monoclinic MgIn₂Sb [Cm, #8] / DFT (PBEsol) / conventional cell volume (Z = 2): 203.5 Å³
monoclinic Sc₂V₃O₈ [C2/m, #12] / hybrid DFT (HSE06) / conventional cell volume (26 atoms): 281.8 Å³ / volume per atom: 10.84 Å³
rhombohedral Sr₂CaPd₂ [R3̄, #148] / DFT (r2SCAN) / conventional cell volume (hexagonal axes): 1319 Å³ / number of formula units Z: 9
orthorhombic KTiCrH₇ [Cmme, #67] / DFT (PBE) / conventional cell volume (40 atoms): 374.4 Å³ / volume per atom: 9.360 Å³
tetragonal VGe₂ [I4/mmm, #139] / r²SCAN+SOC / conventional cell volume (Z = 2): 86.84 Å³ / volume per atom: 14.47 Å³
TaSi3C4 [Pm] / rev-vdW-DF2 / conventional cell volume: 122.1 Å³ / number of atoms in the cell: 8
antiperovskite Ti₃TlC / DFT (r2SCAN) / conventional cell volume (5 atoms): 76.35 Å³
Ti2TaRe [I4/mmm] / DFT (r2SCAN) / conventional cell volume (Z = 4): 257.6 Å³